Simulation summary

Cs2USe4 (I4/mmm) | r2SCAN | cell volume V: 534.0 Å³ | number of formula units Z: 2
OsTeS (P2_13, No. 198) | vdW-DF3-opt2 | cell volume V (12 atoms): 222.1 Å³
KH4WNS4 (I-4, No. 82) | r²SCAN+rVV10 | cell volume V (Z = 2): 426.3 Å³
Na2Ba3O4 (P-3m1, No. 164) | r²SCAN+rVV10 | cell volume V (Z = 1): 166.3 Å³
CdInSbTe (R3m) | r²SCAN+rVV10 | cell volume V (hexagonal axes): 416.9 Å³ | number of atoms in the cell: 12
Nb7MoC8 (Fm-3m, No. 225) | r2SCAN | cell volume V (Z = 4): 713.0 Å³
W | PBEsol | cell volume V (2 atoms): 31.36 Å³
BaSrZrTiO6 (F-43m, No. 216) | PBEsol | cell volume V (40 atoms): 531.1 Å³ | volume per atom: 13.28 Å³